Compound; Space group; Functional; Result
barite-type KClO4; -; DFT-r2SCAN; "volume of the unit cell 358.6 Å³; number of atoms in the cell 24"
MgZn3O4; Amm2; DFT-r2SCAN; "volume of the unit cell 189.4 Å³; number of atoms in the cell 16; volume per atom 11.84 Å³"
MgCu2SnS4; P-42m; DFT-PBEsol; volume of the unit cell (Z = 1) 161.7 Å³
cubic K3ScF6; -; PET-OMat-S (machine-learned potential); volume of the unit cell (Z = 4) 752.0 Å³
MgB2C2; Pnnm; PET-OMAD-S (machine-learned potential); "volume of the unit cell 91.81 Å³; number of formula units Z 2"
Hf2Pt2SSe7; P3m1; PBE+D3(BJ); "volume of the unit cell 266.2 Å³; number of atoms in the cell 12"
Cs2TiCl6; Fm-3m; PET-MAD-S 1.6+D3(BJ) (machine-learned potential); volume of the unit cell (36 atoms) 1052 Å³
HfZrN2; Pmmn; PET-MAD-S 1.6 (machine-learned potential); "volume of the unit cell 94.28 Å³; number of atoms in the cell 8; volume per atom 11.79 Å³"